{"formula": "spinel MgRh2O4", "xc": "MACE-MPA-0 (machine-learned potential)", "conventional cell volume [Å³]": 649.6, "number of formula units Z": 8}
{"formula": "MnSeF", "sg": "P3m1", "xc": "rVV10", "unit cell volume (Z = 1) [Å³]": 53.51}
{"formula": "La2TiScO6", "sg": "P4/mmm", "xc": "SevenNet-0 (machine-learned potential)", "unit cell volume [Å³]": 129.5, "number of atoms in the cell": 10}
{"formula": "NaRbBi2S4", "sg": "C2", "xc": "SevenNet-0 (machine-learned potential)", "unit cell volume [Å³]": 487.7, "number of formula units Z": 2}